hexagonal Sc3Pt3Al2 (space group P6_3/mcm) was studied in r²SCAN, where its permittivity at 633 nm (ε1) equals -2.5 and its permittivity at 633 nm (ε2) equals 16.
Pbca ZnAs(100) on Aea2 Si2CN4(100) was studied in r2SCAN+rVV10, where its work of separation equals 0.53 J/m², its shortest distance across equals 1.92 Å and its interface dipole equals -0.05 eV.
Within r²SCAN, Nb2Te4O13 (space group P-1) is found to have an energy above hull of 0.0 meV/atom, a cohesive energy of 4.84 eV/atom, a density of 5.37 g/cm³ and a formation energy with spin-orbit coupling of -1.733 eV/atom.
Pm-3m SmRh(110) on F-43m InAs(110) was studied in r2SCAN+rVV10 with HSE06 band edges (remark: this method failed a lab check: a barrier's change between two metals on one substrate; 4f levels left out), where its electron barrier equals -0.594 eV and its hole barrier equals 0.885 eV.
trigonal Mg2GeO4 (magnesium orthogermanate) (space group P-3m1) (lattice fixed to that of Mg2SiO4) was studied in r²SCAN, where its lowest optical phonon at the zone centre (negative if imaginary) equals 132.1 cm⁻¹, its mean electronic relative permittivity equals 2.967, its long-wavelength refractive index (mean over directions) equals 1.723 and its birefringence (extraordinary less ordinary index) equals 0.048. In experiments on unstrained Mg2GeO4 (spinel, Fd-3m), the refractive index is 1.768 (at 589 nm).
LaZr2Ga2 (space group I4/mmm) was studied in r²SCAN, where its electrons per atom (filled shells, La 5d) equals 2.1, its band centre from the Fermi level (filled shells, La 5d) equals -1.40 eV, its electrons per atom (filled shells, La 4f) equals 0.1, its band centre from the Fermi level (filled shells, La 4f) equals -1.05 eV, its electrons per atom (filled shells, Zr 4d) equals 3.0 and its band centre from the Fermi level (filled shells, Zr 4d) equals -1.27 eV.
Within r²SCAN, the (100) surface of CsN3O4 (space group Pca21) (ending in O over Cs and N, from the bulk band edges) is found to have a surface electron affinity of 3.18 eV.
The H_i defect in zinc-blende ZnS (space group F-43m) was studied in r2SCAN with HSE06 band edges, where its zero phonon line (hole capture at charge -1) equals 1.74 eV, its relaxation energy (hole capture at charge -1) equals 0.75 eV, its mean phonon energy (hole capture at charge -1) equals 20 meV, its lower bound on the Huang Rhys factor (hole capture at charge -1) equals 38.0, its classical barrier to nonradiative capture (hole capture at charge -1) equals 0.32 eV and its emission peak if radiative (hole capture at charge -1) equals 0.99 eV.
Within r2SCAN+SOC, monoclinic KLiCdO2 (space group C2/m) is found to have a valence spin splitting of 0.00 meV, a valence spin splitting coefficient α of 0.00 eV Å, a conduction spin splitting of 0.00 meV and a conduction spin splitting coefficient α of 0.00 eV Å.
tetragonal NbMo2 (space group I4/mmm) was studied in GGA-PBEsol, where its resistivity at 300 K equals 4.7 μΩ cm.
Within r2SCAN+rVV10, tetragonal Tl2AgAsCl6 (space group I4/m) is found to have a hole mass (in the ab plane) of 0.41 m_e and a hole mass (along c) of 1.0 m_e.
Within r2SCAN with HSE06 band edges, the Ni_Si defect in 15R-carborundum (Wyckoff 3a (0, 0, 0), at the chemical potential limit that most favors the defect) is found to have a formation energy with Fermi level at valence band top (charge +2) of 3.14 eV, a formation energy with Fermi level at valence band top (charge +1) of 3.47 eV, a formation energy with Fermi level at valence band top (charge 0) of 4.28 eV, a formation energy with Fermi level at valence band top (charge -1) of 5.63 eV, a formation energy with Fermi level at valence band top (charge -2) of 8.29 eV and a formation energy with Fermi level at valence band top (charge -3) of 11.89 eV.